Simulation summary

We ran r2SCAN shifted to the HSE06 gap on Li$_{2}$BaU$_{2}$S$_{7}$ (lithium barium uranium sulfide) [I4/mmm] and found that its RI at 589 nm (polarization ⊥ c) is 3.39 and its refractive index along the c axis at 589 nm is 3.17.
When C$_{24}$H$_{36}$N$_{10}$Ni [P$\bar{1}$] is calculated with r2SCAN+rVV10 shifted to the HSE06 gap, the principal refractive index at 589 nm (36° from a) is 1.69, the refractive index at 41° from [001] at a wavelength of 589 nm is 1.77 and the refractive index at 589 nm for light polarized at 40° to b is 1.86.
When Ag2ScAlSe4 [Pmn21] is calculated with r2SCAN+rVV10 shifted to the HSE06 gap, the index of refraction for a-polarized light (589 nm) is 2.59, the RI at 589 nm (along b) is 2.66 and the refractive index along the c axis at 589 nm is 2.71.
We ran r2SCAN shifted to the HSE06 gap on ZrTiSnO$_{6}$ (zirconium titanium tin oxide) [P4$_{2}$nm] and found that its RI at 589 nm (polarization ⊥ c) is 2.15 and its refractive index along the c axis at 589 nm is 2.27.